Calculated properties

With optB88-vdW, we obtain for MgLaPdAg in R3m a density of states within about 0.2 eV of the Fermi energy of 0.565 states/eV per atom and a ⟨vF⟩ of 5.082 10⁵ m/s.

With DFT (r2SCAN), we obtain for monoclinic Sr2Rh2P in C2/c an average QTAIM charge of Sr of 1.29 e, an average QTAIM charge of Rh of -0.98 e and an average QTAIM charge of P of -0.61 e.